First-principles data

AgTaS$_3$ in No. 63 by r2SCAN meta-GGA -> modulus of elasticity in shear 38.7 GPa, modulus of elasticity 102 GPa, Poisson's ratio (μ) 0.32, mass density 6.86 g/cm^3, bulk modulus −V(∂P/∂V) 88.1 GPa, universal elastic anisotropy index 3.6 [measured: AgTaS3 (phase not stated): density 6.82 g/cm³ (orthorhombic, layered)]
Cd$_5$Sn$_3$ in No. 123, lattice fixed to that of In$_5$Sn$_3$ by r2SCAN meta-GGA (remark: doubtful) -> mean density of states in a window of roughly ±0.2 eV centred on E$_F$ 0.424 states/eV per atom
MoSb$_2$Se in No. 14 by r2SCAN meta-GGA -> color coordinate L* 75, CIELAB a* -2, colour coordinate b* 1, C* 2
BaAgZnGe$_2$ in No. 119 by r2SCAN meta-GGA -> intensity reflection coefficient at 450 nm 48 %, intensity reflection coefficient at 550 nm 47 %, intensity reflection coefficient at 633 nm 47 %, intensity reflection coefficient at 650 nm 47 %
Rb2ZnH4 in Pnma by r2SCAN meta-GGA -> hole Fröhlich parameter α$_h$ 6.28, mean LO phonon frequency ω$_{LO}$ 49 meV
Ba$_2$Pt$_4$AuIn$_3$ in No. 115 by r2SCAN meta-GGA -> Re ε$_r$ at 633 nm wavelength -5.0, Im(ε) at 633 nm 12
ordered MgTe$_{0.75}$Se$_{0.25}$ in No. 115, (001) facet, terminated by a half layer of Mg over Te, Mg and Se, from the bulk band edges by r²SCAN+rVV10 -> surface ionization potential 7.1 eV
AlOCl in No. 59, T = 600 K by r²SCAN+rVV10 -> median speed of the phonons responsible for heat conduction along the easiest heat-flow direction 4.5 km/s, median lifetime of heat-carrying phonons along the direction of highest thermal conductivity 8.9 ps
Sc$_2$Pd$_5$Ge in No. 55 by r2SCAN meta-GGA -> average partial charge on scandium by Bader partitioning 1.66 e, average partial charge on palladium by Bader partitioning -0.67 e, average partial charge on germanium by Bader partitioning 0.02 e
Ca$_3$SiO$_4$Cl$_2$ in No. 14 by r2SCAN meta-GGA -> average QTAIM atomic volume of Ca 12.8 Å^3, average QTAIM atomic volume of Si 2.8 Å^3, average QTAIM atomic volume of O 16.6 Å^3, average QTAIM atomic volume of Cl 32.2 Å^3
CaMgFeTe$_3$ in No. 11 by r2SCAN meta-GGA -> mass density 4.85 g/cm^3, energy above the convex hull of competing phases 73 meV atom⁻¹, cohesion energy 3.51 eV atom⁻¹
ScBiO$_4$ in No. 65, at 4 GPa by r2SCAN meta-GGA -> m$_e$* 0.26 m0